{"formula": "Cu2TaS4", "sg": "P-42m", "xc": "r2SCAN+rVV10", "electronic density of states at the Fermi level N(EF) [per eV per atom]": 0.43}